First-principles data

compound  space group  system  theory  result
Cr₅KS₈  C2/m  at 600 K  DFT (r2SCAN)  frequency below which heat is carried in 100 nm grains (50%) 121 cm-1; frequency below which heat is carried in 100 nm grains (90%) 222 cm-1
BaSrAl4O8  Imm2  at 600 K  DFT (r2SCAN)  frequency below which heat is carried in 100 nm grains (50%) 108 cm-1; frequency below which heat is carried in 100 nm grains (90%) 569 cm-1
Ca3Al3N5  P-1  at 600 K  DFT (r2SCAN)  frequency below which heat is carried in 100 nm grains (50%) 88 cm-1; frequency below which heat is carried in 100 nm grains (90%) 451 cm-1
Zn₃Rb₂S₄  Ibam  at 300 K  DFT (r2SCAN)  frequency below which heat is carried in 100 nm grains (50%) 47 cm-1; frequency below which heat is carried in 100 nm grains (90%) 131 cm-1
Mn₃Ba₄O₁₀  Cmce  at 300 K  r²SCAN+U  frequency below which heat is carried in 100 nm grains (50%) 74 cm-1; frequency below which heat is carried in 100 nm grains (90%) 338 cm-1
Al₃FeSr₂O₈  P2₁  at 600 K  r²SCAN+U  frequency below which heat is carried in 100 nm grains (50%) 55 cm-1; frequency below which heat is carried in 100 nm grains (90%) 342 cm-1
CuF3  R-3c  at 300 K  DFT (r2SCAN)  frequency below which heat is carried in 100 nm grains (50%) 106 cm-1; frequency below which heat is carried in 100 nm grains (90%) 293 cm-1
YMn3(BO3)4  R3  at 600 K  r²SCAN+U  frequency below which heat is carried in 100 nm grains (50%) 83 cm-1; frequency below which heat is carried in 100 nm grains (90%) 278 cm-1
Ba₃La₂C₅O₁₅F₂  C2/m  at 300 K  DFT (r2SCAN)  frequency below which heat is carried in 100 nm grains (50%) 42 cm-1; frequency below which heat is carried in 100 nm grains (90%) 160 cm-1
BiCoTi  F4̄3m  at 300 K  DFT (r2SCAN)  frequency below which heat is carried in 100 nm grains (50%) 79 cm-1; frequency below which heat is carried in 100 nm grains (90%) 210 cm-1
MnBaP₂O₇  P2₁/c  at 600 K  r²SCAN+U  frequency below which heat is carried in 100 nm grains (50%) 45 cm-1; frequency below which heat is carried in 100 nm grains (90%) 225 cm-1
Pt₃Si  C2/m  at 600 K  DFT (r2SCAN)  frequency below which heat is carried in 100 nm grains (50%) 55 cm-1; frequency below which heat is carried in 100 nm grains (90%) 131 cm-1
corundum-type Tm₂S₃  -  at 600 K  DFT (r2SCAN)  frequency below which heat is carried in 100 nm grains (50%) 50 cm-1; frequency below which heat is carried in 100 nm grains (90%) 122 cm-1
Al₂CuAgTe₄  I4̄  at 300 K  r²SCAN+rVV10  frequency below which heat is carried in 100 nm grains (50%) 45 cm-1; frequency below which heat is carried in 100 nm grains (90%) 100 cm-1
Ba2LuFeO6  Fm-3m  at 300 K  r²SCAN+U  frequency below which heat is carried in 100 nm grains (50%) 83 cm-1; frequency below which heat is carried in 100 nm grains (90%) 227 cm-1
ZnCu₂SiTeS₃  Cm  at 600 K  DFT (r2SCAN)  frequency below which heat is carried in 100 nm grains (50%) 43 cm-1; frequency below which heat is carried in 100 nm grains (90%) 78 cm-1
NbNi₂BO₆  Pnma  at 300 K  r²SCAN+U  frequency below which heat is carried in 100 nm grains (50%) 94 cm-1; frequency below which heat is carried in 100 nm grains (90%) 204 cm-1
LiPr₂C₂N₄F₃  C2/c  at 300 K  DFT (r2SCAN)  frequency below which heat is carried in 100 nm grains (50%) 64 cm-1; frequency below which heat is carried in 100 nm grains (90%) 158 cm-1
WMn₂Se₄  P1  at 300 K  DFT (r2SCAN)  frequency below which heat is carried in 100 nm grains (50%) 37 cm-1; frequency below which heat is carried in 100 nm grains (90%) 67 cm-1
Al₂CO  I4̄2d  at 600 K  DFT (r2SCAN)  frequency below which heat is carried in 100 nm grains (50%) 194 cm-1; frequency below which heat is carried in 100 nm grains (90%) 358 cm-1
half-Heusler BiPdCe  -  at 600 K  r²SCAN+rVV10  frequency below which heat is carried in 100 nm grains (50%) 55 cm-1; frequency below which heat is carried in 100 nm grains (90%) 93 cm-1
Y₂Te₃  C2/m  at 600 K  r²SCAN+rVV10  frequency below which heat is carried in 100 nm grains (50%) 40 cm-1; frequency below which heat is carried in 100 nm grains (90%) 115 cm-1
TiMn₃O₈  P6₃mc  at 600 K  r²SCAN+U  frequency below which heat is carried in 100 nm grains (50%) 96 cm-1; frequency below which heat is carried in 100 nm grains (90%) 229 cm-1
SnCrSe₃  P2₁/m  at 600 K  r²SCAN+rVV10  frequency below which heat is carried in 100 nm grains (50%) 45 cm-1; frequency below which heat is carried in 100 nm grains (90%) 107 cm-1
CaP2N4  Cc  at 300 K  DFT (r2SCAN)  frequency below which heat is carried in 100 nm grains (50%) 123 cm-1; frequency below which heat is carried in 100 nm grains (90%) 477 cm-1
6H-CdI₂  P3m1  at 300 K  r²SCAN+rVV10  frequency below which heat is carried in 100 nm grains (50%) 34 cm-1; frequency below which heat is carried in 100 nm grains (90%) 69 cm-1
Mg14NiVO16  P4/mmm  at 300 K  r²SCAN+U  frequency below which heat is carried in 100 nm grains (50%) 178 cm-1; frequency below which heat is carried in 100 nm grains (90%) 385 cm-1
CoTeO₄  P2/m  at 300 K  r²SCAN+U+rVV10  frequency below which heat is carried in 100 nm grains (50%) 106 cm-1; frequency below which heat is carried in 100 nm grains (90%) 303 cm-1
MnCaP₄O₁₂  C2/c  at 300 K  r²SCAN+U  frequency below which heat is carried in 100 nm grains (50%) 92 cm-1
IrAgF₅  C2/c  at 300 K  DFT (r2SCAN)  frequency below which heat is carried in 100 nm grains (50%) 48 cm-1; frequency below which heat is carried in 100 nm grains (90%) 399 cm-1
beta-LaSc3(BO3)4  R32  at 600 K  DFT (r2SCAN)  frequency below which heat is carried in 100 nm grains (50%) 123 cm-1; frequency below which heat is carried in 100 nm grains (90%) 424 cm-1
Ca₂Ge  Pnma  at 300 K  DFT (r2SCAN)  frequency below which heat is carried in 100 nm grains (50%) 64 cm-1; frequency below which heat is carried in 100 nm grains (90%) 154 cm-1